Task: estimate the mBEEF result for NbTiMn4 (space group F-43m) (remark: doubtful).
Answer: magnetic moment 0.9 μB/atom

Q: What does r2SCAN give for Na3Cr2NpSe6 (space group C2/m)?
A: The magnetic moment is 0.8 μB/atom.

Q: What does r2SCANh give for CsCdP7 (space group R3)?
A: The magnetic moment is 0.0 μB/atom.

Q: What does OFR2 give for Ni2CoGa (space group F-43m)?
A: The magnetic moment is 0.5 μB/atom.

Task: estimate the r2SCAN+U+rVV10 result for PuVCl6 (space group C2/m).
Answer: magnetic moment 0.9 μB/atom

Task: estimate the r2SCAN result for Ta2Fe3Pt (space group P63/mmc).
Answer: magnetic moment 0.0 μB/atom

Q: What does r2SCAN+U give for Cu3GeSi2O9 (space group P-1)?
A: The magnetic moment is 0.0 μB/atom.

Task: estimate the B3LYP result for fcc Ir (space group Fm-3m).
Answer: magnetic moment 0.0 μB/atom